Computed values

r2SCAN+rVV10 predicts that Ba2GeSbSe5 (Cmc21) has a n(Ba 5p) per atom summed over filled states of 6.0, an occupied Ba 5p band center relative to the Fermi level of -13.69 eV, a n(Ge 4s) per atom summed over filled states of 1.5, an occupied Ge 4s band center relative to the Fermi level of -9.00 eV, a n(Ge 4p) per atom summed over filled states of 2.2 and a n(Sb 5s) per atom summed over filled states of 1.9.
r²SCAN gives orthorhombic Al4PtSc (Cmcm) a mean Bader effective charge Q_B of Sc of 1.50 e, a mean Bader effective charge Q_B of Pt of -4.35 e and a mean Bader effective charge Q_B of Al of 0.71 e.